Computed values

GeSe3 (Pbcm); the Bethe-Salpeter equation (on r2SCAN's bands); lowest singlet exciton binding energy from the Bethe–Salpeter equation: 0.135 eV; offset above S1 of the lowest singlet exciton that is not optically dark: 0.000 meV; E(S1) − E(T1): 15.9 meV
InGaZnO4 (P2/m), Hf on In's site next to W on In's site, an ordered alloy; HSE06; binding energy of the complex for Hf_In^+ + W_In^2+ ⇌ (Hf_In–W_In)^3+ (> 0 is attractive): -0.37 eV; binding energy of the complex for Hf_In^+ + W_In^+ ⇌ (Hf_In–W_In)^2+ (> 0 is attractive): -0.15 eV
Eu2ScSbO6 (Fm-3m); r²SCAN; conduction-band effective mass: 0.56 m_0
Ca3Ga3As4 (P2/m); r²SCAN; cell volume per atom: 24 Å^3/atom
In2CrNpO8 (Cmmm); r²SCAN; cell volume per atom: 12 Å^3/atom
C12H10N2PtS2 (C2/c); r2SCAN+rVV10; slope of Eg versus pressure: 14.9 meV/GPa; theoretical volume deformation potential of the band gap aV: -0.17 eV; theoretical V(∂Eg^dir/∂V): -0.17 eV; bulk modulus under hydrostatic loading: 11.5 GPa
diindium triselenide (Cc); HSE06 with spin–orbit coupling; intrinsic carrier concentration at 900 K: 4.4e+15 cm⁻³
NbCu3Po4 (P-43m); r²SCAN; ε∞ (r2SCAN): 10.53